First-principles data

NaAmW2O8 (I-4) by HSE06 hybrid DFT -> calculated minimum direct band gap 3.59 eV
P42/nmc Zn3P2(001) on Pbca PdS2(001) by r2SCAN+rVV10 -> work of separation 0.55 J m-2, shortest distance across the interface 2.37 angstrom, interface dipole 0.29 eV
GaZr2(PO4)3 (R-3c) by r2SCAN meta-GGA -> hole effective mass in the ab plane 10 m_e, m_h* (∥ c) 3.2 m_e
Ca2MgO3 (P-3m1) by HSE06 hybrid DFT -> ΔH_f -2.9 eV atom⁻¹
SnGe2Te3 (P3m1), nanosheet, 1 layer by DFT-LDA -> cleaving energy 0.9 J m-2
Y2Ag3SnSe6 (C2/m) by r2SCAN meta-GGA -> CIELAB lightness L* 62, CIELAB a* 0.00, CIE 1976 b* coordinate -5, chroma in the CIE L*a*b* colour space 5
MnIr3Al2 (P-3m1), at 10 GPa by PBEsol+DMFT -> max. long-lived d moment (PM state) 3.600 μ_B, maximum instantaneous local moment of a d shell 3.757 μ_B
Ba2MgAsP (Cmc21), at 600 K by r2SCAN+rVV10 -> heat-carrier mean free path (median) 20 nm, median group velocity of heat-carrying phonons 2.1 km s⁻¹, median relaxation time τ of the heat carriers 9.1 ps